First-principles data

* fluorite-type SrF2: PET-OMAD-S (machine-learned potential) unit cell volume 190.8 Å³, number of atoms in the cell 12, volume per atom 15.90 Å³
* ScZrBe4 (space group F-43m): DFT (r2SCAN) unit cell volume 311.3 Å³, number of atoms in the cell 24
* GdVB4 (space group Pbam): PBE+U cell volume (24 atoms) 246.0 Å³
* Sc2HfZr3Zn6 (space group I4mm): DFT-PBEsol unit cell volume 425.9 Å³, number of formula units Z 2, volume per atom 17.75 Å³